compound, symmetry, system, functional, remark, result
Mg14FeVO16, P4/mmm, -, r2SCAN+U shifted to the HSE06 gap, -, onset of direct absorption at 1 per μm 5.21 eV; calculated onset above band gap 2.16 eV; onset of direct absorption at 10 per μm 5.31 eV; direct absorption at 589 nm 0.00 per μm; efficiency of an ideal solar cell 0.5 μm thick by direct absorption 0.1 %
Pd2HfF8, C2/m, -, r2SCAN, -, elastic constant (C44) 15.0 GPa; elastic constant (C55) 9.7 GPa; elastic constant (C66) 11.4 GPa; elastic constant (C15) -22.0 GPa; elastic constant (C25) -0.8 GPa; elastic constant (C35) -16.0 GPa
ZrRh2Zn, Fm-3m, -, r2SCAN, -, electron-phonon coupling constant λ 0.118; electrons' mean free path at 300 K 23.41 nm
CoNi2Al4, R-3m, -, r2SCAN, "metallic, and in good metals electrons carry most of the heat", bulk over shear modulus 1.42; longitudinal sound speed 7.59 km/s; transverse sound speed 4.57 km/s; mean sound speed 5.06 km/s; Debye temperature 643 K; minimum lattice thermal conductivity 1.7 W/(m K)
C8H11NO7, P-1, -, r2SCAN+rVV10, -, field gradient Vzz (N) 0.35 ×10²¹ V/m²; field gradient's asymmetry (N) 0.94; quadrupole coupling size (N) 0.174 MHz; highest NQR line (N) 0.171 MHz
Cd4Te2SeS, I-42m, -, r2SCAN + SOC, "The undoped crystal's own electrons and holes change the coefficient by 10 μV/K or more up to 10¹⁸ per cm³ at 900 K, and the second set's often at heavier doping and lower temperature too. Those values hang on the gap, and on giving electrons and holes the same relaxation time. r2SCAN usually makes a gap too narrow. HSE06 gives these bands a gap of 1.16 eV", "undoped Seebeck coefficient (a, 600 K) -445 μV/K; undoped Seebeck coefficient (a, 900 K) -301 μV/K; undoped Seebeck coefficient (c, 600 K) -544 μV/K; undoped Seebeck coefficient (c, 900 K) -370 μV/K"
AgMgGaSe3, Cm, Mg on Ga's site, r2SCAN+rVV10 with HSE06 band edges, further charges may be stable, transition level above valence band (0/-1) 0.36 eV; transition level below conduction band (0/-1) 0.94 eV
TiCoNiGe, F-43m, -, r2SCAN, -, "electrons per atom (filled shells, Ti 3d) 3.0; band centre from the Fermi level (filled shells, Ti 3d) -2.84 eV; electrons per atom (filled shells, Co 3d) 7.9; band centre from the Fermi level (filled shells, Co 3d) -2.68 eV; electrons per atom (filled shells, Ni 3d) 8.9; band centre from the Fermi level (filled shells, Ni 3d) -2.68 eV"
CsBiGeO4, P2_1/m, -, r2SCAN, -, electron density of states mass 1.9 m_e; effective density of conduction states at 300 K 6.8e+19 per cm³; distance to the next conduction band 0.00 eV; hole mass 5.5 m_e; hole density of states mass 8.0 m_e; effective density of valence states at 300 K 5.6e+20 per cm³
Cr8O21, P-1, -, r2SCAN, -, density 3.09 g/cm³; energy above competing phases 25 meV/atom; cohesive energy 4.82 eV/atom
K2LaNpO6, Fm-3m, -, r2SCAN, -, energy above hull 26 meV/atom; cohesive energy 5.52 eV/atom; density 5.39 g/cm³; formation energy with spin-orbit coupling -2.864 eV/atom
film of RuAs2(010) (Pnnm) on CsGeI3(11-20) (R3m), -, -, r2SCAN+rVV10 with HSE06 band edges, -, valence offset (film less substrate) -1.11 eV; conduction offset (film less substrate) -1.18 eV
AsTeCl, P3m1, at 300 K, r2SCAN+rVV10, -, lattice thermal conductivity (a) 3.6 W/(m K); lattice thermal conductivity (b) 3.6 W/(m K); lattice thermal conductivity (c) 0.93 W/(m K)
Ag(111) (Fm-3m)/Hf(0001) (P6_3/mmc), -, -, r2SCAN+rVV10, -, work of separation 3.03 J/m²; shortest distance across 2.74 Å; contact potential -0.0240 eV
Sr3B2S6, C2/c, "V(S), 8f lattice site located at 0.07, 0.2, 0.93", r2SCAN with HSE06 band edges, -, zero phonon line (electron capture at charge +2) 1.69 eV; classical barrier to nonradiative capture (electron capture at charge +2) 0.09 eV
Fe2TiGa, Fm-3m, "(110) surface, top layer Fe2TiGa, then Fe2TiGa", r2SCAN, -, outer atoms move out from slab middle (Fe) -0.14 Å; outer atoms move out from slab middle (Ti) 0.01 Å; outer atoms move out from slab middle (Ga) 0.04 Å
CaReF6, R-3, -, r2SCAN+rVV10, -, largest spin moment on one atom 2.579 μB
Y2RuAuAl4, Amm2, -, r2SCAN, -, mean Bader charge (Y) 1.65 e; mean Bader charge (Ru) -3.77 e; mean Bader charge (Au) -3.37 e; mean Bader charge (Al) 0.96 e
HfZr3O8, I-42m, "(112) surface, ending in 2 O over 2 O and HfZr3, from the bulk band edges", HSE06, -, surface electron affinity 2.39 eV
TaMnPt2, I4/mmm, -, r2SCAN, -, bulk modulus 226 GPa
Na2MgSiO4, Pc, -, HSE06, -, calculated band gap 5.64 eV
SrCuScSe2S, Cmcm, "Mg on Cu's site, in the growth that favours it most", r2SCAN with HSE06 band edges, further charges may be stable, formation energy with Fermi level in mid gap 0.76 eV
Mn2VO3(PO4), Cm, "(010) surface, ending in Mn over O, from the bulk band edges", HSE06, -, surface ionization energy 6.15 eV
V3Rh7, C2/m, -, r2SCAN, -, plasma frequency 4.02 eV; rms Fermi velocity 3.41 ×10⁵ m/s; resistivity times mean free path 11.4 ×10⁻¹⁶ Ω m²; lowest plasma frequency 3.44 eV; highest plasma frequency 4.30 eV; resistivity times mean free path along best axis 9.75 ×10⁻¹⁶ Ω m²